Computed values

Sc5Mg4Rh (P4/mmm) by r2SCAN => resistivity × MFP, worst axis 15.9 ×10⁻¹⁶ Ω m², transport spin polarization Pt -2 %